1. Zr3Ti3N (P1), at 4.5 GPa: r2SCAN largest Zr–ligand distance in the first coordination shell 2.241 Å, ΔV/V0 -3.464 %